Computed values

The (0001) facet of rhombohedral Co3 Ir1 Sc2 [R-3m] (terminated by a half-occupied layer of Sc, with Ir beneath and, on the other side, terminated by a half-occupied layer of Sc, with 3 Co beneath) was studied in r2SCAN, where its mean surface energy equals 2.31 J/m² and its mean tensile surface stress averaged over directions equals 2.3 N/m.
tetragonal Ge3 Ir1 La1 [I4mm] was studied in r2SCAN, where its interband ε2 (3 eV) equals 17 and its interband ε2 (5 eV) equals 11.
NaOsF6 [Fm-3m] was studied in r2SCAN, where its Neel temperature equals 1.2 K, its mean field temperature equals 3.8 K and its Curie Weiss temperature equals -11 K.
trigonal Ca2 F2 S1 [P-3m1] (+1.5% shear deformation between [0001] and [1-100]) was studied in vdW-DF2, where its lowest optical phonon at the zone centre (negative if imaginary) equals 146.4 cm⁻¹.
P_Si in cubic Hf1 Ru2 Si1 [Fm-3m] (in the growth environment that most promotes this defect) was studied in r2SCAN with HSE06 band edges, where its formation energy with Fermi level in mid gap equals 1.72 eV.
The (111) facet of cubic Co1 Mn1 [Pm-3m] (Co-terminated, with Mn beneath) was studied in r2SCAN, where its work function equals 4.00 eV.
Within r2SCAN, Ba8PdPt4 [Cm] is found to have a states at the Fermi level of 0.52 per eV per atom.
cubic Fe1 Ni3 Te4 [P-43m] was studied in r2SCAN, where its mean Bader charge (Ni) equals 0.06 e, its mean Bader charge (Fe) equals 0.59 e and its mean Bader charge (Te) equals -0.19 e.